{"compound": "NaPbB5O9", "space_group": "P2_1/c", "system": "missing sodium atom, in the growth regime where the defect forms most readily", "method": "r2SCAN with HSE06 band edges", "remark": "further charges may be stable", "formation energy in the 0 charge state with the Fermi level at the valence band maximum [eV]": 1.58, "formation energy in the -1 charge state with the Fermi level at the valence band maximum [eV]": 3.20}
{"compound": "Ag3AuSeS", "space_group": "I2_13", "system": "gold-on-silver antisite, 12b position, fractional coordinates 0.86, 0, 0.25, optimal growth conditions for forming the defect", "method": "r2SCAN with HSE06 band edges", "formation energy in the 0 charge state with the Fermi level at the valence band maximum [eV]": 0.44}
{"compound": "CaAl2O4", "space_group": "P2_1/m", "system": "hydrogen interstitial, in the growth regime where the defect forms most readily", "method": "r2SCAN with HSE06 band edges", "formation energy in the +1 charge state with the Fermi level at the valence band maximum [eV]": -1.52, "formation energy in the 0 charge state with the Fermi level at the valence band maximum [eV]": 3.12, "formation energy in the -1 charge state with the Fermi level at the valence band maximum [eV]": 6.31}
{"compound": "YF3", "space_group": "P6_3/m", "system": "titanium-for-yttrium substitution, in the growth regime where the defect forms most readily", "method": "r2SCAN with HSE06 band edges", "remark": "further charges may be stable", "formation energy in the +1 charge state with the Fermi level at the valence band maximum [eV]": -3.49, "formation energy in the -1 charge state with the Fermi level at the valence band maximum [eV]": 8.43, "formation energy in the -2 charge state with the Fermi level at the valence band maximum [eV]": 18.48, "formation energy in the -3 charge state with the Fermi level at the valence band maximum [eV]": 28.53}
{"compound": "Rb3Tl2I5", "space_group": "C2/m", "system": "Te on I's site, site 2c at 0 0 0.5, in the growth that favours it most", "method": "r2SCAN+rVV10 with HSE06 band edges", "formation energy in the +1 charge state with the Fermi level at the valence band maximum [eV]": 0.58, "formation energy in the 0 charge state with the Fermi level at the valence band maximum [eV]": 0.84, "formation energy in the -1 charge state with the Fermi level at the valence band maximum [eV]": 2.42}
{"compound": "Ba2LaTaO6", "space_group": "P2_1/c", "system": "missing lanthanum atom, in the growth regime where the defect forms most readily", "method": "r2SCAN with HSE06 band edges", "remark": "further charges may be stable", "formation energy in the +3 charge state with the Fermi level at the valence band maximum [eV]": 0.24, "formation energy in the +2 charge state with the Fermi level at the valence band maximum [eV]": 1.34, "formation energy in the +1 charge state with the Fermi level at the valence band maximum [eV]": 2.70, "formation energy in the 0 charge state with the Fermi level at the valence band maximum [eV]": 3.97, "formation energy in the -1 charge state with the Fermi level at the valence band maximum [eV]": 5.85, "formation energy in the -3 charge state with the Fermi level at the valence band maximum [eV]": 7.80}
{"compound": "Ba4MgSi2N6", "space_group": "Fddd", "system": "missing magnesium atom, in the growth regime where the defect forms most readily", "method": "r2SCAN with HSE06 band edges", "formation energy in the +3 charge state with the Fermi level at the valence band maximum [eV]": 2.10, "formation energy in the +1 charge state with the Fermi level at the valence band maximum [eV]": 3.67, "formation energy in the 0 charge state with the Fermi level at the valence band maximum [eV]": 3.73, "formation energy in the -1 charge state with the Fermi level at the valence band maximum [eV]": 4.50, "formation energy in the -2 charge state with the Fermi level at the valence band maximum [eV]": 5.69}
{"compound": "Rb4Mg3H10", "space_group": "Cmce", "system": "interstitial Cu, in equilibrium with the phases into which the crystal would decompose", "method": "r2SCAN with HSE06 band edges", "remark": "further charges may be stable", "formation energy in the +3 charge state with the Fermi level at the valence band maximum [eV]": -2.00, "formation energy in the +2 charge state with the Fermi level at the valence band maximum [eV]": -0.40, "formation energy in the +1 charge state with the Fermi level at the valence band maximum [eV]": -0.73, "formation energy in the 0 charge state with the Fermi level at the valence band maximum [eV]": 2.73, "formation energy in the -1 charge state with the Fermi level at the valence band maximum [eV]": 6.31, "formation energy in the -2 charge state with the Fermi level at the valence band maximum [eV]": 11.22}
{"compound": "Bi2Pt2O7", "space_group": "Fd-3m", "system": "Pt on Bi's site, in equilibrium with the phases into which the crystal would decompose", "method": "r2SCAN with HSE06 band edges", "formation energy in the +1 charge state with the Fermi level at the valence band maximum [eV]": 1.07, "formation energy in the -1 charge state with the Fermi level at the valence band maximum [eV]": 2.45}
{"compound": "Mg2GaPN4", "space_group": "Pmn2_1", "system": "hydrogen interstitial, in the growth regime where the defect forms most readily", "method": "r2SCAN with HSE06 band edges", "formation energy in the +1 charge state with the Fermi level at the valence band maximum [eV]": -0.52, "formation energy in the -1 charge state with the Fermi level at the valence band maximum [eV]": 4.97}
{"compound": "SrGa2Si2O8", "space_group": "C2/c", "system": "lanthanum-for-strontium substitution, in the growth regime where the defect forms most readily", "method": "r2SCAN with HSE06 band edges", "formation energy in the +1 charge state with the Fermi level at the valence band maximum [eV]": -3.38, "formation energy in the -1 charge state with the Fermi level at the valence band maximum [eV]": 6.18}
{"compound": "Ca3AlN3", "space_group": "P2_1/c", "system": "magnesium-for-aluminum substitution, in the growth regime where the defect forms most readily", "method": "r2SCAN with HSE06 band edges", "formation energy in the +2 charge state with the Fermi level at the valence band maximum [eV]": 0.74, "formation energy in the 0 charge state with the Fermi level at the valence band maximum [eV]": 1.58, "formation energy in the -1 charge state with the Fermi level at the valence band maximum [eV]": 2.30}
{"compound": "Sc2S3", "space_group": "Fddd", "system": "oxygen-for-sulfur substitution, 16e (0.37, 0.12, 0.12), under optimal growth conditions for forming this defect", "method": "r2SCAN with HSE06 band edges", "formation energy in the +2 charge state with the Fermi level at the valence band maximum [eV]": 1.75, "formation energy in the 0 charge state with the Fermi level at the valence band maximum [eV]": 0.89}
{"compound": "α-GeTe", "space_group": "R3m", "system": "nickel-for-germanium substitution, in the growth regime where the defect forms most readily", "method": "r2SCAN+rVV10 with HSE06 band edges", "formation energy in the +1 charge state with the Fermi level at the valence band maximum [eV]": 2.03, "formation energy in the 0 charge state with the Fermi level at the valence band maximum [eV]": 1.04, "formation energy in the -1 charge state with the Fermi level at the valence band maximum [eV]": 1.44, "formation energy in the -2 charge state with the Fermi level at the valence band maximum [eV]": 1.48}
{"compound": "wurtzite GaSb", "system": "carbon-for-antimony substitution, in the growth regime where the defect forms most readily", "method": "r2SCAN+rVV10 with HSE06 band edges", "formation energy in the 0 charge state with the Fermi level at the valence band maximum [eV]": 2.25, "formation energy in the -1 charge state with the Fermi level at the valence band maximum [eV]": 2.27}
{"compound": "Cu2Al2Se3S", "space_group": "C2", "system": "hydrogen interstitial, in the growth regime where the defect forms most readily", "method": "r2SCAN with HSE06 band edges", "formation energy in the +1 charge state with the Fermi level at the valence band maximum [eV]": 1.01, "formation energy in the -1 charge state with the Fermi level at the valence band maximum [eV]": 2.97}
{"compound": "Cs2Ac2ZrSe6", "space_group": "C2/m", "system": "missing actinium atom, in the growth regime where the defect forms most readily", "method": "r2SCAN+rVV10 with HSE06 band edges", "remark": "further charges may be stable", "formation energy in the +3 charge state with the Fermi level at the valence band maximum [eV]": 0.34, "formation energy in the +2 charge state with the Fermi level at the valence band maximum [eV]": 0.97, "formation energy in the +1 charge state with the Fermi level at the valence band maximum [eV]": 1.43, "formation energy in the 0 charge state with the Fermi level at the valence band maximum [eV]": 2.79, "formation energy in the -1 charge state with the Fermi level at the valence band maximum [eV]": 3.49, "formation energy in the -2 charge state with the Fermi level at the valence band maximum [eV]": 5.14}